Calculated properties

GFN1-xTB (tight binding) gives TiS$_{2}$ [P6$_{3}$/mmc] a volume of the conventional unit cell of 102.4 Å³ and a number of atoms in the cell of 6.

PBE gives SnOsU [F$\bar{4}$3m] a unit-cell volume (Z = 4) of 282.0 Å³.

LDA predicts that ReTa$_{2}$ [I4/mmm] has a cell volume (Z = 2) of 96.65 Å³ and a volume per atom of 16.11 Å³.

GFN1-xTB (tight binding) predicts that AuGa2AlAs4 [I-42m] has a unit cell volume (16 atoms) of 375.3 Å³.

r2SCAN gives VTi$_{4}$SiSb$_{2}$ [I4/mcm] a cell volume of 541.1 Å³ and a number of atoms in the cell of 32.

r2SCAN predicts that Ta$_{2}$BaO$_{6}$ [Fm$\bar{3}$m] has a cell volume V (Z = 4) of 507.6 Å³.

PBEsol gives hexagonal BiNa$_{3}$ [P6$_{3}$/mmc] a unit cell volume of 232.0 Å³ and a number of atoms in the cell of 8.

r2SCAN gives Zn$_{2}$Pd$_{4}$Ti$_{3}$ [C2/m] a unit cell volume of 267.7 Å³, a number of formula units Z of 2 and a volume per atom of 14.87 Å³.

PBEsol gives Nb$_{3}$Mo$_{5}$ [P4/mmm] a volume of the conventional unit cell of 128.6 Å³ and a number of formula units Z of 1.

HSE06 gives Tl2PbF6 [P-3m1] a volume of the unit cell (9 atoms) of 167.6 Å³ and a volume per atom of 18.62 Å³.

PBEsol gives Sn$_{2}$CeMg [I$\bar{4}$2m] a volume of the unit cell of 810.2 Å³ and a number of formula units Z of 8.

RPBE gives SeCl4 [C2/c] (remark: it relaxed far from the starting structure) a conventional cell volume (80 atoms) of 3377 Å³ and a volume per atom of 42.21 Å³.

HSE06 predicts that PbSc$_{3}$ [Pm$\bar{3}$m] has a unit cell volume (Z = 1) of 95.23 Å³.

r2SCAN gives GaBeGd [P$\bar{6}$m2] a unit cell volume of 56.49 Å³ and a number of atoms in the cell of 3.

r2SCAN+U gives MoVO$_{2}$ [Pc] a unit cell volume of 100.8 Å³ and a number of atoms in the cell of 8.

r2SCAN predicts that LaKSiO$_{4}$ [Pnma] has a volume of the unit cell (28 atoms) of 388.9 Å³.

r2SCAN predicts that AuAgMg$_{6}$ [P$\bar{6}$m2] has a volume of the conventional unit cell (8 atoms) of 154.7 Å³.

r2SCAN gives Ir$_{5}$Sc$_{4}$Y [P4/mmm] a unit cell volume of 172.1 Å³ and a number of atoms in the cell of 10.

r2SCAN predicts that CaPdAu [Pnma] has a volume of the unit cell of 255.2 Å³ and a number of atoms in the cell of 12.

r2SCAN+rVV10 gives YbSiTe3 [R-3] a volume of the conventional unit cell (hexagonal axes) of 961.8 Å³, a number of atoms in the cell of 30 and a volume per atom of 32.06 Å³.

PBEsol predicts that In$_{2}$ScYN$_{4}$ [R$\bar{3}$m] has a conventional cell volume (hexagonal axes, 24 atoms) of 303.1 Å³.

r2SCAN+rVV10 predicts that Cs2KAlCl6 [Fm-3m] has a cell volume V (40 atoms) of 1169 Å³.

PBEsol predicts that Rb3AuI2 [I4/mmm] has a unit cell volume (Z = 2) of 554.8 Å³.

LDA predicts that tetragonal ZrO$_{2}$ has a unit cell volume (6 atoms) of 64.91 Å³.